First-principles data

Task: estimate the DFT-PBEsol result for CoAg (P-6m2).
Answer: unit cell volume 27.51 Å³ and number of atoms in the cell 2

Q: What does PBE+U give for tetragonal Gd3Ag4Ge (#140)?
A: The unit cell volume (Z = 4) is 762.2 Å³ and the volume per atom is 23.82 Å³.

Task: estimate the rVV10 result for CdPSe2S (C2/m).
Answer: unit cell volume (20 atoms) 495.8 Å³

Task: estimate the RPBE result for rhombohedral SrSc2TiO6 (#146).
Answer: unit cell volume (hexagonal axes) 387.2 Å³ and number of formula units Z 3

Task: estimate the DFT-r2SCAN result for orthorhombic Zr3As2 (#62).
Answer: unit cell volume (Z = 4) 404.2 Å³ and volume per atom 20.21 Å³

Task: estimate the DFT-r2SCAN result for La17Sc15O48 (P-1).
Answer: unit cell volume (80 atoms) 1086 Å³ and volume per atom 13.58 Å³

Q: What does DFT-r2SCAN give for orthorhombic SrSc2O4 (#63)?
A: The unit cell volume (28 atoms) is 351.7 Å³.

Task: estimate the r²SCAN+D4 result for hexagonal BaCaCO3F2 (#194).
Answer: unit cell volume (Z = 2) 212.9 Å³

Q: What does DFT-r2SCAN give for ZrNi12 (I4/mmm)?
A: The unit cell volume (26 atoms) is 297.7 Å³ and the volume per atom is 11.45 Å³.

Q: What does DFT (LDA) give for hexagonal Ti2Se (#194)?
A: The unit cell volume is 99.35 Å³ and the number of formula units Z is 2.

Q: What does DFT-r2SCAN give for wurtzite LiF?
A: The unit cell volume (Z = 2) is 39.36 Å³ and the volume per atom is 9.840 Å³.

Q: What does PET-OMat-S (machine-learned potential) give for tetragonal Fe2KSe2 (#139)?
A: The unit cell volume (10 atoms) is 209.0 Å³.

Task: estimate the WC result for Ti2CSn MAX phase (#194).
Answer: unit cell volume 118.0 Å³ and number of atoms in the cell 8

Task: estimate the DFT-PBE result for CuPt-ordered GaAlAs2 (#160).
Answer: unit cell volume (hexagonal axes) 285.0 Å³ and number of formula units Z 3

Task: estimate the DFT-PBE result for tetragonal NbWCr2N2 (#99).
Answer: unit cell volume (Z = 1) 65.90 Å³ and volume per atom 10.98 Å³

Q: What does DFT-r2SCAN give for GeTeSe (I212121)?
A: The unit cell volume (12 atoms) is 386.6 Å³ and the volume per atom is 32.22 Å³.

Q: What does CAM-B3LYP+SOC give for rhombohedral In2Ga2AlN5 (#160)?
A: The unit cell volume (hexagonal axes, 30 atoms) is 382.0 Å³ and the volume per atom is 12.73 Å³.

Task: estimate the HSE06+D3 result for orthorhombic ZnSnS2 (#62).
Answer: unit cell volume 344.8 Å³, number of atoms in the cell 16 and volume per atom 21.55 Å³

Q: What does DFT-PBEsol give for orthorhombic YWN3 (#26)?
A: The unit cell volume (10 atoms) is 126.5 Å³ and the volume per atom is 12.65 Å³.

Task: estimate the DFT-PBEsol result for monoclinic TaRh (#10).
Answer: unit cell volume 92.55 Å³ and number of atoms in the cell 6

Q: What does SevenNet-l3i5 (machine-learned potential) give for cubic PdAu7 (#225)?
A: The unit cell volume is 568.2 Å³ and the number of atoms in the cell is 32.

Q: What does DFT-PBEsol give for tetragonal RuO2 (#136)?
A: The unit cell volume is 61.45 Å³, the number of formula units Z is 2 and the volume per atom is 10.24 Å³.

Q: What does DFT-PBEsol give for monoclinic AlTaO4 (#13)?
A: The unit cell volume (12 atoms) is 120.8 Å³.

Task: estimate the DFT-HSE06 result for LiSr3Y3Sn5O18 (P21/m).
Answer: unit cell volume 747.6 Å³ and number of atoms in the cell 60

Task: estimate the optB88-vdW result for hexagonal TiSe2 (#186).
Answer: unit cell volume (6 atoms) 137.1 Å³

Task: estimate the AM05 result for cubic Laves phase GdIr2.
Answer: unit cell volume (Z = 8) 421.9 Å³

Q: What does PBE+U give for orthorhombic EuTcGe (#62)?
A: The unit cell volume (Z = 4) is 248.2 Å³.

Q: What does BLYP give for cubic AuRh7 (#225)?
A: The unit cell volume is 494.6 Å³, the number of formula units Z is 4 and the volume per atom is 15.46 Å³.

Q: What does r²SCAN+rVV10 give for monoclinic K2PaNpSe4 (#10)?
A: The unit cell volume (Z = 1) is 236.2 Å³.

Q: What does MACE-MPA-0 (machine-learned potential) give for tetragonal Ru4CuAl3 (#123)?
A: The unit cell volume (Z = 1) is 107.6 Å³.

Task: estimate the DFT-r2SCAN result for orthorhombic Ac3BC2N (#63).
Answer: unit cell volume 558.0 Å³ and number of formula units Z 4

Q: What does DFT-PBEsol give for orthorhombic LaAuO3 (#40)?
A: The unit cell volume is 296.1 Å³ and the number of atoms in the cell is 20.